MgZnCd8Se10 (Pm) by PET-OMAD-S (machine-learned potential) => cell volume 547.0 Å³, number of formula units Z 1
Ra5SrSe6 (C2/m) by r2SCAN+rVV10 => cell volume 909.1 Å³, number of atoms in the cell 24
TiAgAl3 (P3m1) by r2SCAN+rVV10+SOC => cell volume 89.53 Å³, number of formula units Z 1
CaSi2Se2 (P-3m1) by r2SCAN+rVV10 => cell volume 122.2 Å³, number of atoms in the cell 5
Ta4Co2N (Fd-3m) by r2SCAN meta-GGA => cell volume (112 atoms) 1541 Å³
MgCdZn2O4 (P3m1) by MACE-MPA-0 (machine-learned potential) => cell volume 107.3 Å³, number of formula units Z 1
Ta4CoAl7 (Imm2) by MACE-MPA-0 (machine-learned potential) => cell volume 374.3 Å³, number of formula units Z 2
Ba2AlTaO6 (P4/mmm) by DFT (PBEsol) => cell volume (Z = 1) 127.8 Å³, volume per atom 12.78 Å³
Mo2WSe6 (Cm) by r2SCAN+D3(BJ) => cell volume 369.0 Å³, number of formula units Z 2
alpha-Mg by PBE+D3 => cell volume (2 atoms) 44.06 Å³, volume per atom 22.03 Å³
AlB2N3 (Imm2) by MS0 => cell volume 86.89 Å³, number of atoms in the cell 12
Ba3Ge2 (P43212) by DFT (PBEsol) => cell volume 664.9 Å³, number of formula units Z 4
CaRuSb (P4/nmm) by r2SCAN meta-GGA => cell volume (Z = 2) 137.6 Å³
α-Ga2O3 (R-3c) by PET-MAD-S 1.6 (machine-learned potential) => cell volume (hexagonal axes, 30 atoms) 289.8 Å³
Au2SbI (C2/m) by r2SCAN+rVV10 => cell volume (Z = 40) 4445 Å³
K4SSe (P4/mmm) by PET-OMat-S (machine-learned potential) => cell volume 220.6 Å³, number of formula units Z 1
Ni2CuAl3 (Cmmm) by PET-OMat-S (machine-learned potential) => cell volume (12 atoms) 148.4 Å³
SrZnB2O5 (C2) by HSE06 hybrid DFT => cell volume 217.1 Å³, number of formula units Z 2, volume per atom 12.06 Å³
Ca2MgHgAs4 (I-4m2) by DFT (PBEsol) => cell volume (16 atoms) 349.5 Å³
CuAlSi2As4 (I-4) by HSEsol => cell volume 330.7 Å³, number of formula units Z 2
grattarolaite (Fe3PO7) (R3m) by DFT (PBEsol) (remark: not the ground state) => cell volume (hexagonal axes, 33 atoms) 388.3 Å³, volume per atom 11.77 Å³
CaYSi2 (Amm2) by r2SCAN meta-GGA => cell volume 179.9 Å³, number of atoms in the cell 8
VWRh6 (P4/mmm) by HSEsol => cell volume (Z = 1) 106.2 Å³, volume per atom 13.27 Å³
ScTiAl6 (Fm-3m) by PET-OMAD-S (machine-learned potential) => cell volume 513.7 Å³, number of formula units Z 4